Calculated properties

Zr3NiIr2Zn3 [P-62m] by r2SCAN → reflectance at a wavelength of 450 nm 56 %, reflectance at a wavelength of 550 nm 59 %, reflectance at a wavelength of 633 nm 53 %, reflectance at a wavelength of 650 nm 52 %
YRhBi2 [#139] by r2SCAN+rVV10 → B0 76 GPa
Sr2RhSbO6 [#14] by r2SCAN → strongest IR peak position 608 1/cm, IR intensity of the most intense mode 1361 km/mol, total IR intensity 8120 km/mol, highest LO frequency of the IR-active modes 698 1/cm
CrOCl, N substituting for O in a sheet, 25% N by HSE06 (remark: doubtful) → valence band maximum below the vacuum level 7.70 eV